Calculated properties

Task: estimate the GGA-PBEsol result for rhombohedral Sc2N in R-3m, No. 166.
Answer: unit cell volume (hexagonal axes, 9 atoms) 140.1 Å³